Calculated properties

Q: What does PBEsol give for Mg₄SeTe₃ (#115)?
A: The cell volume V is 251.4 Å³ and the number of formula units Z is 1.

Q: What does PBEsol give for MgTe₃Zn₂ (#44)?
A: The volume of the unit cell is 356.4 Å³ and the number of atoms in the cell is 12.